First-principles data

Calculations on trigonal Al$_2$NP (space group P3m1) (+0.8% biaxial strain in the (11-20) plane) with PET-OMat-S (machine-learned potential) yield a lowest optical phonon at the zone centre (negative if imaginary) of 151.3 cm⁻¹.